Task: estimate the r2SCAN + SOC result for FePSe in P21/c.
Answer: valence spin splitting 0.00 meV, valence spin splitting coefficient α 0.00 eV Å, conduction spin splitting 0.00 meV and conduction spin splitting coefficient α 0.00 eV Å

Task: estimate the r2SCAN+rVV10 result for PtSn3S8 in R-3m, #166.
Answer: vibrational free energy (50 K) 41 meV/atom, vibrational free energy (100 K) 39 meV/atom, vibrational free energy (200 K) 24 meV/atom, vibrational free energy (298 K) 0.0 meV/atom, vibrational free energy (600 K) -115 meV/atom and vibrational free energy (1000 K) -326 meV/atom

Task: estimate the r²SCAN result for Sc4RuCu3 in P4/mmm, #123.
Answer: colour CIELAB (L*) 72, colour CIELAB (a*) -3, colour CIELAB (b*) 8 and colour CIELAB (C*) 8

Q: What does r2SCAN+rVV10 give for ordered PtTe1.5S0.5 in C2/m, #12?
A: The mean Bader charge (Pt) is -0.20 e, the mean Bader charge (Te) is 0.26 e and the mean Bader charge (S) is -0.39 e.

Q: What does r²SCAN give for Ca3Ag8In in R3m, #160?
A: The elastic constant (C11) is 103 GPa, the elastic constant (C12) is 51.2 GPa, the elastic constant (C13) is 45.4 GPa, the elastic constant (C33) is 104 GPa, the elastic constant (C44) is 19.2 GPa and the elastic constant (C14) is -5.6 GPa.

Q: What does r²SCAN give for CuHg2AlS4 in I-4?
A: The elastic constant (C16) is -0.7 GPa.

Q: What does HSE06 + SOC give for electrons in LiCl·H2O in Cmcm?
A: The highest power factor over relaxation time (300 K) is 2.9 ×10¹⁰ W/(m K² s), the highest power factor over relaxation time (600 K) is 7.9 ×10¹⁰ W/(m K² s) and the highest power factor over relaxation time (900 K) is 14 ×10¹⁰ W/(m K² s).

Task: estimate the r²SCAN result for La2RuCu3Ge4 in P-4m2, #115.
Answer: mean Bader basin volume (La) 21.3 Å³, mean Bader basin volume (Ru) 19.8 Å³, mean Bader basin volume (Cu) 14.7 Å³ and mean Bader basin volume (Ge) 18.9 Å³